Simulation summary

We ran DFT-r2SCAN on ErCd2Ga2 (I4/mmm, tetragonal) and found that its formation enthalpy is -0.36 eV per atom.
We ran vdW-DF-cx on TlIn2Cl3 (Cmcm, orthorhombic) and found that its formation enthalpy is -0.96 eV per atom.
We ran r²SCAN+rVV10 on MgHgP2S6 (R3) and found that its formation enthalpy is -0.59 eV per atom.
When molybdenum dibromide dioxide (Cc, monoclinic) is calculated with optB86b-vdW, the formation enthalpy is -1.36 eV per atom. Experiment gives MoO2Br2 (phase not stated) a formation enthalpy of -150.4 kcal/mol (298 K).